Ca$_6$HfS$_8$ in Fm$\bar{3}$m / optB88-vdW / conventional cell volume: 1429 Å³ / number of formula units Z: 4
Cu3Au-type InPt$_3$ / hybrid DFT (HSE06) / conventional cell volume (Z = 1): 64.26 Å³
indium manganite (MnInO$_3$) in P6$_3$/mmc / DFT (r2SCAN) / conventional cell volume (10 atoms): 115.4 Å³ / volume per atom: 11.54 Å³
C$_5$NbTa$_3$ in Cm / DFT (PBEsol) / conventional cell volume: 213.1 Å³ / number of atoms in the cell: 18
gamma-MoC in P-6m2 / PBE+SOC / conventional cell volume (Z = 1): 20.78 Å³
F$_3$FrPb in R3c / hybrid DFT (HSE06) / conventional cell volume (hexagonal axes, Z = 6): 700.7 Å³
CsCl-type CaPd / DFT (PBE) / conventional cell volume: 44.33 Å³ / number of formula units Z: 1 / volume per atom: 22.16 Å³
Ba$_5$OSb$_2$Se in P4/mmm / MS1 / conventional cell volume (Z = 1): 338.8 Å³